Simulation summary

According to r²SCAN, orthorhombic indium(III) tungstate has a highest mode slope of 3.8 cm-1/GPa, a highest mode Gruneisen parameter of 0.11 and a bulk modulus of 29 GPa.

Experimentally, ZnS (sphalerite, F-43m) has a bulk modulus of 75.2 GPa. According to r²SCAN, zinc monosulfide (ZnS) [#156] has a highest mode slope of 4.9 cm-1/GPa, a highest mode Gruneisen parameter of 1.12, a least Gruneisen parameter of modes from 50 cm-1 of -1.1 and a bulk modulus of 79 GPa.

According to r²SCAN, Sc4As3Te [#65] has a highest mode slope of 4.0 cm-1/GPa, a highest mode Gruneisen parameter of 1.23, a least Gruneisen parameter of modes from 50 cm-1 of 0.4 and a bulk modulus of 86 GPa.

At the r²SCAN level, kesterite ZnAg2SiSe4 shows a highest mode slope of 7.2 cm-1/GPa, a highest mode Gruneisen parameter of 1.06, a least Gruneisen parameter of modes from 50 cm-1 of 0.4 and a bulk modulus of 58 GPa.

At the r²SCAN level, η-carbide Co2Mo4C shows a highest mode slope of 3.7 cm-1/GPa, a highest mode Gruneisen parameter of 1.60, a least Gruneisen parameter of modes from 50 cm-1 of 1.0 and a bulk modulus of 284 GPa.

According to r²SCAN, EuCu2Ge2 [I4/mmm] has a highest mode slope of 5.5 cm-1/GPa, a highest mode Gruneisen parameter of 2.21, a least Gruneisen parameter of modes from 50 cm-1 of 1.71 and a bulk modulus of 89 GPa.

At the r²SCAN level, ordered W0.25Mo0.75 [#166] shows a highest mode slope of 2.1 cm-1/GPa, a highest mode Gruneisen parameter of 2.19, a least Gruneisen parameter of modes from 50 cm-1 of 0.93 and a bulk modulus of 284 GPa.

According to r²SCAN, AuYSi [#194] (remark: In frozen waves, with the same functional and other k-points, the mode nearest to the one at 6 cm⁻¹ lies at 19i, so that frequency is doubtful) has a highest mode slope of 4.5 cm-1/GPa, a highest mode Gruneisen parameter of 1.38, a least Gruneisen parameter of modes from 50 cm-1 of 0.92 and a bulk modulus of 99 GPa.

According to r²SCAN, iridium diboride (IrB2) [#59] (remark: In frozen waves, with the same functional and other k-points, the mode nearest to the one at 77 cm⁻¹ lies at 62, so that frequency is doubtful) has a highest mode slope of 4.1 cm-1/GPa, a highest mode Gruneisen parameter of 1.56, a least Gruneisen parameter of modes from 50 cm-1 of 1.02 and a bulk modulus of 283 GPa.

According to r²SCAN, BiIn2SbO8 [Cmmm] has a highest mode slope of 6.7 cm-1/GPa, a highest mode Gruneisen parameter of 1.50, a least Gruneisen parameter of modes from 50 cm-1 of -8.4 and a bulk modulus of 166 GPa.